DFT results

| formula | symmetry | functional | result |
|---|---|---|---|
| TiNb6Au | Amm2 | PET-MAD-S 1.6 (machine-learned potential) | unit cell volume (16 atoms) 285.0 Å³ |
| monoclinic vanadium sesquioxide | - | r2SCANh | volume of the conventional unit cell 200.4 Å³; number of formula units Z 4; volume per atom 10.02 Å³ |
| Sr<sub>2</sub>Mg<sub>2</sub>Zn<sub>3</sub> | C2/m | r2SCAN | cell volume V (Z = 2) 353.6 Å³ |
| Co<sub>3</sub>NiSi<sub>4</sub> | R3 | GFN1-xTB (tight binding) | conventional cell volume (hexagonal axes, Z = 3) 280.5 Å³; volume per atom 11.69 Å³ |
| magnesium iodide | R-3m | LDA | cell volume V (hexagonal axes, Z = 3) 289.9 Å³ |
| AuAsTe | Pca2<sub>1</sub> | r2SCAN | unit-cell volume (Z = 4) 326.3 Å³ |
| LuPt<sub>2</sub>Sn | P6<sub>3</sub>/mmc | r2SCAN | unit cell volume (8 atoms) 156.3 Å³; volume per atom 19.54 Å³ |
| CdTiCl6 | R-3 | PBEsol | volume of the unit cell (hexagonal axes) 550.0 Å³; number of formula units Z 3 |